DFT (LDA) run on MoSeTe (P-6m2) finished: volume of the conventional unit cell (Z = 2) = 128.4 Å³
DFT (LDA) run on In2NP (R3m) finished: volume of the conventional unit cell (hexagonal axes) = 237.5 Å³, number of formula units Z = 3, volume per atom = 19.79 Å³
rVV10 run on Pt2ZrS4Te2 (P3m1) finished: volume of the conventional unit cell = 204.6 Å³, number of atoms in the cell = 9
PET-OMat-S (machine-learned potential) run on Cd2SSe (R3m) finished: volume of the conventional unit cell (hexagonal axes, 12 atoms) = 335.7 Å³
DFT-r2SCAN run on ScWRh6 (P4/mmm) finished: volume of the conventional unit cell = 115.0 Å³, number of atoms in the cell = 8
DFT-PBEsol run on MnAg3 (Pm-3m) (remark: not the ground state) finished: volume of the conventional unit cell (Z = 1) = 65.26 Å³
DFT-PBE run on MoAl2 (I41/amd) finished: volume of the conventional unit cell = 365.5 Å³, number of formula units Z = 8
MACE-MPA-0 (machine-learned potential) run on Ca4AsSbO (I4mm) finished: volume of the conventional unit cell = 349.5 Å³, number of formula units Z = 2, volume per atom = 24.96 Å³
DFT-PBEsol run on CeTeF (P6_3/mmc) finished: volume of the conventional unit cell = 133.0 Å³, number of atoms in the cell = 6
DFT-PBEsol run on Mg2Co3Ni3C2 (P4mm) finished: volume of the conventional unit cell (Z = 1) = 105.7 Å³
mBEEF run on Ti4RhCu3 (P4mm) finished: volume of the conventional unit cell = 114.0 Å³, number of formula units Z = 1
DFT-PBEsol run on Ba2SiO2S2 (P21/m) finished: volume of the conventional unit cell = 297.9 Å³, number of atoms in the cell = 14